TaW (Cmmm, no. 65) by PBEsol → unit cell volume (Z = 2) 66.08 Å³
Sn₂Se₃ (R3̄m, no. 166) by r2SCAN+rVV10 → unit-cell volume (hexagonal axes) 390.2 Å³, number of atoms in the cell 15